* LaInS2 [R-3m]: DFT-r2SCAN unit-cell volume (hexagonal axes) 408.7 Å³, number of formula units Z 3
* Zn2SSe [P63mc]: PET-OMat-S (machine-learned potential) unit cell volume 175.1 Å³, number of formula units Z 2, volume per atom 21.89 Å³
* tetragonal TlInSe2 [I4/mcm]: r2SCAN+rVV10 cell volume V 445.6 Å³, number of formula units Z 4, volume per atom 27.85 Å³
* PtPb2 [P-3m1]: DFT (LDA) volume of the unit cell (Z = 1) 74.89 Å³
* CoSn [Cmcm]: DFT (LDA) unit cell volume (8 atoms) 128.2 Å³, volume per atom 16.03 Å³
* In2SMoO8 [Cmmm]: DFT-HSE06 volume of the conventional unit cell 259.8 Å³, number of atoms in the cell 24
* PtSiO4 [Cmcm]: DFT-PBE cell volume V (24 atoms) 269.8 Å³, volume per atom 11.24 Å³
* Ca3MgRh4N4 [I-42m]: PET-MAD-S 1.6 (machine-learned potential) conventional cell volume 360.6 Å³, number of formula units Z 2, volume per atom 15.02 Å³
* W [Im-3m]: PET-OMAD-S (machine-learned potential) unit cell volume (2 atoms) 31.41 Å³
* Be2SnGeP4 [I-4]: DFT-r2SCAN unit cell volume 298.9 Å³, number of formula units Z 2
* Sc4CS [C2/m]: DFT-r2SCAN cell volume V (12 atoms) 234.7 Å³, volume per atom 19.56 Å³
* RaYCuFeO5 [P4mm]: r2SCAN+U unit cell volume 119.7 Å³, number of formula units Z 1
* AgAsS [Pnma]: PET-OMat-S (machine-learned potential) unit cell volume 289.3 Å³, number of atoms in the cell 12, volume per atom 24.11 Å³
* Zr3NbN4 [Pm-3m]: DFT-PBEsol unit cell volume (8 atoms) 91.64 Å³, volume per atom 11.46 Å³
* Fe3TiO6 [P1]: r2SCAN+U unit-cell volume 103.6 Å³, number of atoms in the cell 10
* AuBi [Fddd]: DFT-PBEsol conventional cell volume (32 atoms) 771.8 Å³
* Mg2ScCr3S8 [R-3m]: DFT-r2SCAN cell volume (hexagonal axes, Z = 3) 819.8 Å³
* K3AsSe3 [P213]: r2SCAN+rVV10 volume of the conventional unit cell (28 atoms) 895.4 Å³, volume per atom 31.98 Å³
* HfSn2SiO8 [C2/m]: MACE-MPA-0 (machine-learned potential) unit cell volume 271.8 Å³, number of formula units Z 2
* Ta5B3 [I4/mcm]: DFT-r2SCAN conventional cell volume 1687 Å³, number of formula units Z 16
* Lu6As2PSb3 [C2/m]: optB88-vdW unit cell volume 601.8 Å³, number of formula units Z 2
* CdZr3N4 [I4/mmm]: r2SCAN+D3(BJ)+SOC unit cell volume 195.7 Å³, number of formula units Z 2
* SrAgP [P6_3/mmc]: DFT-r2SCAN unit cell volume 139.9 Å³, number of formula units Z 2, volume per atom 23.32 Å³
* NiSn17OSe35 [Cm]: r2SCAN+rVV10 cell volume V (108 atoms) 2776 Å³
* SrCaIr3Rh [R3m]: PET-OMat-S (machine-learned potential) conventional cell volume (hexagonal axes, Z = 3) 337.9 Å³
* SrMnF6 [R-3]: r2SCAN+U volume of the conventional unit cell (hexagonal axes, Z = 3) 348.2 Å³
* hexagonal close-packed Mo: DFT-r2SCAN unit cell volume 31.94 Å³, number of atoms in the cell 2, volume per atom 15.97 Å³
* Ba3V2O7 [I4/mmm]: DFT-PBEsol (remark: doubtful) cell volume V (24 atoms) 319.9 Å³
* CaMn3V4O12 [Cm]: PBE+U conventional cell volume 428.0 Å³, number of atoms in the cell 40
* Sc3Pt2Zn [P4/mmm]: TM cell volume V (Z = 1) 106.1 Å³
* SnPtS2Se2 [C2/m]: vdW-DF-C09 unit cell volume (12 atoms) 258.3 Å³
* CdBe4S2Se3 [Imm2]: DFT-r2SCAN unit cell volume 359.3 Å³, number of formula units Z 2